Computed values

Q: What does r²SCAN give for tetragonal Au$_{4}$KRbP$_{2}$ (space group I$\bar{4}$)?
A: The cell volume is 501.6 Å³ and the number of atoms in the cell is 16.

Task: estimate the LDA result for monoclinic Rh$_{3}$LiNa$_{2}$O$_{6}$ (space group C2/m).
Answer: cell volume 238.9 Å³ and number of formula units Z 2

Q: What does PET-OMAD-S (machine-learned potential) give for cubic Ag$_{3}$Cd (space group Pm$\bar{3}$m)?
A: The cell volume is 69.24 Å³ and the number of formula units Z is 1.

Task: estimate the r²SCAN result for trigonal SnMgAu$_{2}$Y$_{2}$ (space group P3m1).
Answer: cell volume 141.9 Å³ and number of formula units Z 1

Q: What does r²SCAN give for K3OBr (space group Pm-3m)?
A: The cell volume (Z = 1) is 140.4 Å³.

Task: estimate the MACE-MPA-0 (machine-learned potential) result for tetragonal CuNi$_{6}$Mn (space group P4/mmm).
Answer: cell volume (8 atoms) 90.35 Å³

Q: What does SevenNet-l3i5 (machine-learned potential) give for In3GaN4 (space group P3m1)?
A: The cell volume is 120.1 Å³ and the number of formula units Z is 1.

Q: What does rVV10 give for tetragonal InPS$_{4}$ (space group I$\bar{4}$)?
A: The cell volume (12 atoms) is 296.3 Å³ and the volume per atom is 24.69 Å³.

Q: What does r²SCAN give for orthorhombic InSc$_{2}$N$_{3}$ (space group Cmc2$_{1}$)?
A: The cell volume (Z = 4) is 351.1 Å³.

Task: estimate the PET-OMat (a learned potential that was trained on PBE), at its own relaxed structure and not DFT's result for Heusler SnVNi$_{2}$ (space group Fm$\bar{3}$m) (remark: in space group I4/mmm).
Answer: cell volume (Z = 4) 220.5 Å³

Task: estimate the r²SCAN result for rhombohedral Na$_{2}$CsAs (space group R3m).
Answer: cell volume (hexagonal axes, Z = 3) 445.4 Å³

Q: What does r2SCAN+rVV10 give for orthorhombic copper(I) phosphide (Cu$_{3}$P) (space group Cmcm)?
A: The cell volume (Z = 4) is 198.1 Å³.

Q: What does r²SCAN give for CdHg2S3 (space group P3m1)?
A: The cell volume (6 atoms) is 154.9 Å³ and the volume per atom is 25.82 Å³.

Q: What does HSE06 give for triclinic Al$_{8}$Ni$_{2}$Co (space group P$\bar{1}$)?
A: The cell volume is 163.1 Å³ and the number of formula units Z is 1.

Q: What does r²SCAN give for tetragonal RhLaAs (space group I4$_{1}$md)?
A: The cell volume is 264.2 Å³ and the number of formula units Z is 4.

Q: What does MACE-MPA-0 (machine-learned potential) give for Hf4CrN5 (space group I4/m)?
A: The cell volume is 223.8 Å³ and the number of formula units Z is 2.

Task: estimate the vdW-DF3-opt1 result for orthorhombic PdCs$_{2}$TeSe (space group Pmc2$_{1}$).
Answer: cell volume (Z = 2) 339.3 Å³ and volume per atom 33.93 Å³

Q: What does PBEsol give for Sc3RuCoAl3Ga (space group P-6)?
A: The cell volume (Z = 1) is 146.9 Å³.

Task: estimate the PET-OMAD-S+D3(BJ) (machine-learned potential) result for AlGaN2 (space group Pmc21).
Answer: cell volume (8 atoms) 85.85 Å³

Q: What does PBE+U give for orthorhombic W$_{2}$BiErO$_{9}$ (space group Pnma)?
A: The cell volume is 728.5 Å³, the number of formula units Z is 4 and the volume per atom is 14.01 Å³.

Q: What does MACE-MPA-0+D3(BJ) (machine-learned potential) give for orthorhombic lanthanum scandate?
A: The cell volume (Z = 4) is 265.2 Å³ and the volume per atom is 13.26 Å³.

Task: estimate the PBE result for orthorhombic Fe$_{2}$NaRbO$_{4}$ (space group C222$_{1}$).
Answer: cell volume 512.0 Å³, number of atoms in the cell 32 and volume per atom 16.00 Å³

Q: What does rVV10 give for cubic Al$_{20}$V$_{2}$La (space group Fd$\bar{3}$m)?
A: The cell volume is 3106 Å³ and the number of formula units Z is 8.

Task: estimate the r²SCAN result for YMgZnGa (space group F-43m).
Answer: cell volume (16 atoms) 319.4 Å³

Task: estimate the PBEsol result for trigonal Sn$_{6}$Ba$_{2}$Li (space group P$\bar{3}$m1).
Answer: cell volume (9 atoms) 257.1 Å³

Task: estimate the GFN1-xTB (tight binding) result for monoclinic CdPb$_{5}$Se$_{6}$ (space group C2/m).
Answer: cell volume 627.1 Å³, number of atoms in the cell 24 and volume per atom 26.13 Å³

Q: What does PBEsol give for Mg2HfZr3In2 (space group Fmmm)?
A: The cell volume is 672.3 Å³ and the number of formula units Z is 4.

Task: estimate the PBEsol result for UPt2Ge2 (space group I4/mmm).
Answer: cell volume 176.7 Å³, number of formula units Z 2 and volume per atom 17.67 Å³

Task: estimate the r²SCAN result for CaHo2ZrN4 (space group Fmm2).
Answer: cell volume 445.1 Å³, number of formula units Z 4 and volume per atom 13.91 Å³

Q: What does r2SCAN+rVV10 give for trigonal MoW$_{2}$NbTe$_{8}$ (space group P3m1)?
A: The cell volume is 312.9 Å³, the number of atoms in the cell is 12 and the volume per atom is 26.08 Å³.

Q: What does r²SCAN give for Ti2AgZn (space group I4/mmm)?
A: The cell volume (Z = 2) is 130.2 Å³.

Task: estimate the PBEsol result for wurtzite cadmium selenide (space group P6$_{3}$mc).
Answer: cell volume 112.6 Å³ and number of atoms in the cell 4